Formula & Space group & Case & Functional & Calculated energy gap [eV] \\
\hline
KSi2P3 & C2/c & on the r2SCAN structure & B3LYP & 2.24 \\